crystal & symmetry & system & functional & volume [Å³ per atom] \\
\hline
BaHfV2O8 & P-3m1 & - & DFT-HSE06 & 16.6 \\
Ge3As2Te6 & R-3m & - & vdW-DF3-opt2 & 27.2 \\
orthorhombic Nb$_{2}$VRh$_{5}$ & Pbam & - & DFT-r2SCAN & 14.6 \\
monoclinic C$_{12}$H$_{14}$N$_{2}$O$_{8}$S$_{2}$ & P2$_{1}$/c & - & r2SCAN+rVV10 & 9.4 \\
tetragonal TcAlGe & P4/mmm & - & DFT-r2SCAN & 14.2 \\
Rb4HfSe4 & I-42m & +0.75% biaxial strain in the (001) plane & DFT-PBEsol & 48.4 \\
rhombohedral HfTaCSi & R3m & - & DFT-PBEsol & 14.4 \\
hexagonal RbIn$_{2}$TlSe$_{4}$ & P-6m2 & - & rMS-RPBEl & 29.0 \\
Hf2Ni2Ga & P4/mbm & - & DFT-r2SCAN & 15.7 \\
AgSi3As5 & P63mc & - & r2SCAN+rVV10 & 22.0 \\
rhombohedral CuAu$_{6}$In$_{3}$ & R-3 & - & DFT-r2SCAN & 18.9 \\
tetragonal CaIrAuGa$_{2}$ & P4/nmm & - & DFT-r2SCAN & 19.3 \\